Computed values

gamma-orthorhombic boron by HSE06 hybrid DFT → HSE06 hole complexity factor 8.1, mh* in the lightest direction (HSE06) 0.24 m_e, largest principal hole effective mass (HSE06) 2.29 m_e, smallest HSE06-calculated vertical energy distance from the hole band to the next band near the VB edge 0.00 eV, assured Nv*K* for holes (HSE06) 8.1, assured DOS mass md* for holes from HSE06 2.18 m_e